Calculated properties

monoclinic Pd8Ga2Sb in #12 was studied in r2SCAN, where its mean Bader charge (Pd) equals -0.25 e, its mean Bader charge (Ga) equals 0.68 e and its mean Bader charge (Sb) equals 0.61 e.
Within r2SCAN, tetragonal Ca2Au3Zn4In in #115 is found to have a mean Bader charge (Ca) of 1.46 e, a mean Bader charge (Au) of -1.18 e, a mean Bader charge (Zn) of 0.13 e and a mean Bader charge (In) of 0.12 e.
tetragonal CaMgCdF6 in #102 was studied in r2SCAN, where its mean Bader charge (Ca) equals 1.69 e, its mean Bader charge (Mg) equals 1.80 e, its mean Bader charge (Cd) equals 1.51 e and its mean Bader charge (F) equals -0.83 e.
tetragonal SrZnGa3 in #107 was studied in r2SCAN, where its mean Bader charge (Sr) equals 1.36 e, its mean Bader charge (Zn) equals -0.34 e and its mean Bader charge (Ga) equals -0.34 e.
Within r2SCAN, orthorhombic Dy6Ni2Sn in #71 is found to have a mean Bader charge (Dy) of 0.97 e, a mean Bader charge (Ni) of -1.85 e and a mean Bader charge (Sn) of -2.11 e.
RbCaCdCl5 in C2/c was studied in r²SCAN+rVV10, where its mean Bader charge (Rb) equals 0.88 e, its mean Bader charge (Ca) equals 1.60 e, its mean Bader charge (Cd) equals 1.18 e and its mean Bader charge (Cl) equals -0.73 e.
Within r2SCAN, rhombohedral BaB2TeO6 in #148 is found to have a mean Bader charge (Ba) of 1.69 e, a mean Bader charge (B) of 2.40 e, a mean Bader charge (Te) of 2.50 e and a mean Bader charge (O) of -1.50 e.
trigonal LiRh3Si2 in #164 was studied in r2SCAN, where its mean Bader charge (Li) equals 0.84 e, its mean Bader charge (Rh) equals -0.82 e and its mean Bader charge (Si) equals 0.81 e.
orthorhombic Ti6Pd5Pt in #65 was studied in r2SCAN, where its mean Bader charge (Ti) equals 1.29 e, its mean Bader charge (Pd) equals -1.21 e and its mean Bader charge (Pt) equals -1.70 e.
triclinic Fe2Ti3Nb(PO4)6 in #1 was studied in r²SCAN+U, where its mean Bader charge (Fe) equals 1.51 e, its mean Bader charge (Ti) equals 2.28 e, its mean Bader charge (Nb) equals 2.69 e, its mean Bader charge (P) equals 3.90 e and its mean Bader charge (O) equals -1.50 e.
rhombohedral MgGa2Se4 in #166 was studied in r²SCAN+rVV10, where its mean Bader charge (Mg) equals 1.68 e, its mean Bader charge (Ga) equals 1.08 e and its mean Bader charge (Se) equals -0.96 e.
Within r2SCAN, hexagonal Y3Mg3IrPtCu in #174 is found to have a mean Bader charge (Y) of 1.60 e, a mean Bader charge (Mg) of 1.36 e, a mean Bader charge (Ir) of -3.14 e, a mean Bader charge (Pt) of -2.75 e and a mean Bader charge (Cu) of -3.01 e.
Within r2SCAN, Y2Co2Zn3 in C2/m is found to have a mean Bader charge (Y) of 1.56 e, a mean Bader charge (Co) of -0.93 e and a mean Bader charge (Zn) of -0.42 e.
monoclinic SrMg3Pt2 in #12 was studied in r2SCAN, where its mean Bader charge (Sr) equals 1.40 e, its mean Bader charge (Mg) equals 1.46 e and its mean Bader charge (Pt) equals -2.89 e.
orthorhombic BaVO2(SeO3)F in #61 was studied in r2SCAN, where its mean Bader charge (Ba) equals 1.72 e, its mean Bader charge (V) equals 2.31 e, its mean Bader charge (Se) equals 2.10 e, its mean Bader charge (O) equals -1.07 e and its mean Bader charge (F) equals -0.79 e.
Within r2SCAN, tetragonal NbMo2 in #139 is found to have a mean Bader charge (Nb) of 0.61 e and a mean Bader charge (Mo) of -0.31 e.